Computed values

DFT (r2SCAN) run on Sb4OS3Br4 (space group P1) finished: cell volume V = 341.3 Å³, number of formula units Z = 1
r²SCAN+rVV10 run on C28H30O2S2 (space group P-1) finished: unit cell volume = 569.2 Å³, number of formula units Z = 1
DFT (r2SCAN) run on calcium scandate (space group P-6) finished: volume of the conventional unit cell = 249.3 Å³, number of atoms in the cell = 21
DFT (PBEsol) run on CuCo5 (space group Cmmm) finished: cell volume V = 126.3 Å³, number of atoms in the cell = 12
DFT (PBEsol) run on zirconium monosilicide (space group Fm-3m) finished: unit cell volume (Z = 4) = 152.4 Å³
hybrid DFT (HSE06) run on Ac2Hf2O7 (space group Fd-3m) finished: unit cell volume = 1314 Å³, number of atoms in the cell = 88
r²SCAN+rVV10 run on Sn5Si3Ge2 (space group Cm) finished: unit cell volume = 546.9 Å³, number of atoms in the cell = 20
PET-MAD-S 1.6+D3(BJ) (machine-learned potential) run on ZnTe (space group F-43m) finished: unit cell volume (Z = 4) = 223.8 Å³
rev-vdW-DF2 run on tetragonal LiYO2 (space group I41/amd) finished: volume of the unit cell = 204.0 Å³, number of atoms in the cell = 16, volume per atom = 12.75 Å³
PET-OMAD-S (machine-learned potential) run on Ta4NbVN6 (space group P-6) finished: cell volume V = 131.0 Å³, number of atoms in the cell = 12, volume per atom = 10.91 Å³
hybrid DFT (HSE06) run on Ti3Mo5 (space group Imm2) finished: cell volume V = 249.8 Å³, number of formula units Z = 2, volume per atom = 15.61 Å³
DFT (PBE) run on HfZrSe4 (space group P21/m) finished: cell volume = 283.0 Å³, number of atoms in the cell = 12, volume per atom = 23.58 Å³